MnCr5V6 in No. 71 by r2SCAN => electronic density of states at the Fermi level N(EF) 0.83 per eV per atom
Sr2MnSnO6 in P4/mmm by r2SCAN+U => electric field gradient Vzz at Sr 0.47 ×10²¹ V/m², strontium electric field gradient (EFG) asymmetry parameter 0.00, magnitude of the Sr quadrupole coupling constant 3.48 MHz, max. NQR freq. (Sr) 0.581 MHz, electric field gradient Vzz at Mn -7.43 ×10²¹ V/m², manganese electric field gradient (EFG) asymmetry parameter 0.00
TaSc4PN4 in No. 71 by r2SCAN => ρ_calc 5.974 g/cm^3, average nearest-neighbour interatomic distance 2.240 Å, lattice constant a 3.224 Å, b 4.724 Å, c lattice constant 16.34 Å, average distance between N and its 6 nearest neighbours 2.291 Å
filled skutterudite Fe4CaSb12, Mössbauer signal from 121Sb nuclei by r2SCAN => δIS (Sb, rel. to InSb) -0.67 mm/s, signed quadrupole coupling constant (QCC) of Sb 7.90 mm/s, electric field gradient Vzz at Sb -18.0 ×10²¹ V/m², antimony electric field gradient (EFG) asymmetry parameter 0.42